First-principles data

formula; symmetry; method; result
Eu1 Ga2 O7 Sb2; No. 155; r2SCAN meta-GGA; "volume of the conventional unit cell (hexagonal axes, Z = 3) 599.0 Å³; volume per atom 16.64 Å³"
TaW5N6; Cm; PET-OMat-S (machine-learned potential); "cell volume V 251.2 Å³; number of atoms in the cell 24"
Al1 Ca3 Sb4 Sc1; No. 12; r2SCAN meta-GGA; "unit cell volume (Z = 4) 1037 Å³; volume per atom 28.80 Å³"
C15 YIr2; Fd-3m; optB86b-vdW; cell volume (24 atoms) 428.2 Å³
indium antimonide (InSb); No. 205; DFT (PBEsol); volume of the conventional unit cell (16 atoms) 499.0 Å³
Te3 V1; No. 11; rev-vdW-DF2; "unit-cell volume 209.4 Å³; number of atoms in the cell 8"
Sc3 Zr1; No. 25; PET-OMAD-S (machine-learned potential); "unit-cell volume (Z = 1) 92.25 Å³; volume per atom 23.06 Å³"
rock-salt chromium monocarbide; -; r2SCAN meta-GGA; "unit cell volume 70.87 Å³; number of atoms in the cell 8"
Hg1 Mg1 Se2; No. 160; DFT (PBE); "unit cell volume (hexagonal axes) 345.4 Å³; number of formula units Z 3"
Co3 Cu2 Ni1; No. 99; DFT (PBEsol); volume of the conventional unit cell (Z = 1) 64.20 Å³
Ga7 Te8 Zn1; No. 160; r2SCAN meta-GGA; "unit cell volume (hexagonal axes) 1480 Å³; number of atoms in the cell 48; volume per atom 30.84 Å³"
Nb3 S6 Y1; No. 193; r2SCAN meta-GGA; "unit cell volume (Z = 2) 404.2 Å³; volume per atom 20.21 Å³"
BaIr2B2; Fddd; HSE12s; cell volume V (Z = 8) 632.7 Å³
Al1 Co4 Zr1; No. 216; r2SCAN meta-GGA; volume of the conventional unit cell (Z = 4) 312.5 Å³
full-Heusler Ni₂HfSn; -; rVV10; "cell volume (Z = 4) 251.8 Å³; volume per atom 15.74 Å³"
Ir1 Ni2 S4; No. 74; r2SCAN meta-GGA; cell volume V (28 atoms) 442.1 Å³
Co1 Pd1 Si4; No. 166; MACE-MPA-0 (machine-learned potential); "unit cell volume (hexagonal axes) 260.9 Å³; number of atoms in the cell 18"
Al5 Ru1 Ti4; No. 123; PET-MAD-S 1.6 (machine-learned potential); "unit cell volume 156.9 Å³; number of atoms in the cell 10; volume per atom 15.69 Å³"
Zr2Si; I4/mcm; optB88-vdW; volume of the unit cell (Z = 4) 235.3 Å³
Cs1 O12 Se2 Ta3; No. 164; r2SCAN+D3; "unit cell volume (18 atoms) 278.5 Å³; volume per atom 15.47 Å³"
coloradoite (mercury telluride); -; BLYP; unit-cell volume (Z = 4) 319.1 Å³
Fe1 Nb2 S6; No. 8; r2SCAN+D3(BJ); "unit-cell volume 327.2 Å³; number of atoms in the cell 18"
Al5P2As3; C2; r2SCAN+D4; "unit cell volume 434.0 Å³; number of atoms in the cell 20"
Heusler ZrCu2Al; Fm-3m; EAM (force field); "unit cell volume 243.7 Å³; number of atoms in the cell 16"
O5 Te1 W1; No. 4; r2SCAN+rVV10; "volume of the conventional unit cell (14 atoms) 207.9 Å³; volume per atom 14.85 Å³"
Ba1 F6 V1; No. 166; r2SCAN meta-GGA; unit-cell volume (hexagonal axes, 24 atoms) 337.3 Å³
Ge1 Hf3 N8 Si2; No. 6; DFT (PBEsol); "unit cell volume 185.2 Å³; number of atoms in the cell 14"
B2 O5 Sr1 Zn1; No. 5; PBE0; volume of the unit cell (18 atoms) 216.5 Å³
Se1 Sn2 Te1; No. 25; DFT (PBEsol); "cell volume 116.0 Å³; number of atoms in the cell 4; volume per atom 29.01 Å³"
In5As4Sb; I-4m2; PBE+D4; "unit cell volume 600.5 Å³; number of formula units Z 2"
RbYbO2; R-3m; HSE06 hybrid DFT; "volume of the unit cell (hexagonal axes) 194.6 Å³; number of atoms in the cell 12; volume per atom 16.22 Å³"
Ag2 Dy1 Er1 O4; No. 164; r2SCAN meta-GGA; "cell volume V 129.7 Å³; number of atoms in the cell 8; volume per atom 16.21 Å³"